formula, space group, functional, remark, result
TaNb2Mo2, #139, r²SCAN, -, unit cell volume (10 atoms) 169.1 Å³
Ti2Co2GeSi, #31, SevenNet-0 (machine-learned potential), -, cell volume V 160.9 Å³; number of atoms in the cell 12; volume per atom 13.41 Å³
Ta2WRu, Fm-3m, r²SCAN, -, unit-cell volume 259.5 Å³; number of formula units Z 4
Ir3Au, #65, r2SCAN+SOC, -, conventional cell volume (8 atoms) 119.5 Å³; volume per atom 14.94 Å³
Sn2Ge5Se3Te4, #8, r²SCAN, -, volume of the unit cell (Z = 2) 794.4 Å³
NiCuZn, #65, r²SCAN, -, volume of the unit cell (Z = 4) 138.6 Å³; volume per atom 11.55 Å³
KCuH2, #122, HSE, -, unit cell volume 219.8 Å³; number of formula units Z 4
ScSnIO6, #149, GGA-PBEsol, -, cell volume V (Z = 1) 111.0 Å³; volume per atom 12.33 Å³
ZrGeO4, #12, rigid-ion Morse (force field), doubtful: it relaxed to a cell whose proportions differ from the given one's by over 8%, conventional cell volume 304.9 Å³; number of atoms in the cell 24
CuIn2PS2, #119, PBE+D3(BJ), -, cell volume 272.3 Å³; number of atoms in the cell 12; volume per atom 22.69 Å³
TiNb2Fe2Pd, #107, MACE-MPA-0 (machine-learned potential), -, cell volume V 355.2 Å³; number of formula units Z 4
ZnGaAlO4, #74, SevenNet-l3i5 (machine-learned potential), -, volume of the unit cell 287.6 Å³; number of atoms in the cell 28